Simulation summary

formula	symmetry	method	direct absorption onset at α = 1 μm⁻¹ [eV]	calculated onset–gap separation (E_onset − E_gap) [eV]	direct absorption onset at α = 10 μm⁻¹ [eV]	α at 589 nm (direct transitions only) [per μm]	theoretical maximum power conversion efficiency of a 0.5 μm thick solar cell from direct absorption [%]
GeTe2F12	Pnnm	r2SCAN shifted to the HSE06 gap	6.70	0.04	6.89	0.00	0.0